DFT results

HSE06 run on Nb2Hf2CN (Cmmm, orthorhombic) finished: cell volume V = 176.4 Å³, number of atoms in the cell = 12, volume per atom = 14.70 Å³
PBEsol run on BaSrZrSnO6 (I-4) finished: cell volume V (Z = 2) = 278.3 Å³
r2SCAN run on Ba4Fe2S4I5 (I4/m) finished: cell volume (Z = 2) = 1001 Å³
PBEsol run on CuLiBa2 (P4/mmm, tetragonal) finished: unit-cell volume = 134.6 Å³, number of formula units Z = 1
r2SCAN run on B2 CdO finished: unit cell volume (2 atoms) = 24.39 Å³, volume per atom = 12.19 Å³
r2SCAN run on Si3P4 (C2/m, monoclinic) finished: volume of the unit cell (Z = 12) = 2030 Å³, volume per atom = 24.17 Å³
PBEsol run on Ge5Te6 (C2/m, monoclinic) finished: cell volume V = 579.2 Å³, number of formula units Z = 2
HSE06 run on AlZnAg2Sc4 (R-3m, rhombohedral) finished: volume of the conventional unit cell (hexagonal axes, 24 atoms) = 476.6 Å³
HSE06 run on PtPd3Ba4Te4 (C2, monoclinic) finished: cell volume V (24 atoms) = 704.3 Å³
PET-OMat-S (machine-learned potential) run on TiTa2C3 (P-3m1, trigonal) finished: unit-cell volume = 65.49 Å³, number of formula units Z = 1
HSE06 run on ZnLa2BaO5 (I4/mcm, tetragonal) finished: cell volume (Z = 4) = 550.4 Å³
r2SCAN run on Nd6Si4S17 (P-1) finished: unit-cell volume (Z = 2) = 1265 Å³, volume per atom = 23.42 Å³